DFT results

At the r²SCAN level, LaNi4O(AsO3)(AsO4)2 in P1 shows a total magnetic moment of 0.00 μB per formula unit. According to r²SCAN, InGa3Al in I4mm has a total magnetic moment of 0.00 μB per formula unit. According to PBEsol, FeCuGa2 in P4/mmm (remark: another spin order may be lower) has a total magnetic moment of 1.50 μB per formula unit. At the r²SCAN level, HgAs2 in I4_122 shows a total magnetic moment of 0.00 μB per formula unit. At the r²SCAN+rVV10 level, K3SbSe3 in P213 shows a total magnetic moment of 0.00 μB per formula unit. At the r²SCAN+U level, NaMnFeO3 in C222 shows a total magnetic moment of 0.00 μB per formula unit. At the r²SCAN level, BaGa2As2 in I4/mmm shows a total magnetic moment of 0.00 μB per formula unit. At the r²SCAN level, PbB6O10 in C2 shows a total magnetic moment of 0.00 μB per formula unit. According to r²SCAN+D4, ScSI in P3m1 has a total magnetic moment of 0.00 μB per formula unit. According to r²SCAN, Ti6MoFe5 in Cmmm has a total magnetic moment of 2.67 μB per formula unit. According to r²SCAN+rVV10, Rb2AgCrSe4 in Fddd has a total magnetic moment of 1.00 μB per formula unit. At the DD-RSH-CAM level, CaMnC2O6 in R-3 (remark: other calculations of this phase find no net moment) shows a total magnetic moment of 5.0 μB per formula unit. At the r²SCAN level, Ta8MnB18 in R-3m shows a total magnetic moment of 0.00 μB per formula unit. At the PBE+U level, Eu3Au3Sb4 in I-43d shows a total magnetic moment of 0.00 μB per formula unit. According to r²SCAN, AlTa7N8 in Fm-3m has a total magnetic moment of 0.00 μB per formula unit. According to LDA, SrMnSi in P4/nmm (remark: other calculations of this phase find no net moment) has a total magnetic moment of 1.86 μB per formula unit.